First-principles data

## Cu3Cs5I2Cl6 (space group Cmcm, No. 63)
r2SCAN+rVV10 results
m_e*: 0.41 m₀

## SrBa3Ge2O6 (space group P-3m1, No. 164)
HSE06 results
m_e*: 0.73 m₀

## double perovskite ErNaCs2Br6
r2SCAN+rVV10 results
m_e*: 1.50 m₀

## C11H9BrN4S (space group Pc, No. 7)
r2SCAN+rVV10 results
m_e*: 7.90 m₀

## Bi2PbK7B15O30 (space group R32, No. 155)
r²SCAN results
m_e*: 3.20 m₀

## Be2BaGe2O7 (space group Pmn2_1, No. 31)
r²SCAN results
m_e*: 0.46 m₀

## URbBr6 (space group R-3, No. 148)
r2SCAN+rVV10 results
m_e*: 6.90 m₀

## Al4GaP5 (space group Imm2, No. 44)
N12 results
remark: doubtful
m_e*: 0.34 m₀

## Sr2Ca2As2S (space group I4/mmm)
PBEsol results
remark: doubtful
m_e*: 0.12 m₀

## BeAgCl3 (space group P2_1/c, No. 14)
r2SCAN+rVV10 results
m_e*: 0.50 m₀

## TlHSe (space group Pm, No. 6)
HSE06 results
m_e*: 0.35 m₀

## Li3TaO4 (space group P2/c)
r²SCAN results
m_e*: 3.70 m₀

## Sr4MgSe5 (space group I4/mmm)
TPSS results
m_e*: 0.41 m₀

## AgKSe2 (space group C2/c, No. 15)
r2SCAN+rVV10 results
m_e*: 0.56 m₀

## Na3Tl3CaCl8 (space group R-3m)
r2SCAN+rVV10 results
m_e*: 0.62 m₀

## NbLuYAsO8 (space group I-4m2, No. 119)
PBEsol results
m_e*: 0.61 m₀